According to G0W0 from HSE06, NaCuMnGeO4 (I-4) (start: HSE06) has a G₀W₀(HSE06) fundamental gap of 2.21 eV, a smallest direct QP gap between same-spin bands from one-shot GW on HSE06 of 2.29 eV, a spin splitting of the conduction band edge (HSE06+G0W0) of 0.00 eV and an exchange splitting of the valence band maximum from G0W0 on top of HSE06 of 0.00 eV.
According to G0W0 from HSE06, Zn2GaMoO5 (R3m) (start: HSE06) has a G₀W₀(HSE06) fundamental gap of 2.16 eV, a smallest direct QP gap between same-spin bands from one-shot GW on HSE06 of 2.36 eV, a spin splitting of the conduction band edge (HSE06+G0W0) of 0.00 eV and an exchange splitting of the valence band maximum from G0W0 on top of HSE06 of 0.00 eV.